Simulation summary

crystal & space group & method & magnetic moment [μB per atom] \\
\hline
orthorhombic Al$_{12}$Os$_{3}$Ru & No. 25 & HSE & 0.00 \\
Cs2MnO4 & Cc & r2SCAN+U & 0.14 \\
orthorhombic InAu$_{2}$LaO$_{4}$ & No. 63 & r²SCAN & 0.00 \\
monoclinic Zn$_{2}$Li$_{3}$SbO$_{6}$ & No. 12 & HSE & 0.00 \\